We ran DFT-HSE06 on ScMnNi4 (space group F-43m, cubic) and found that its ΔH_f is -0.37 eV/atom.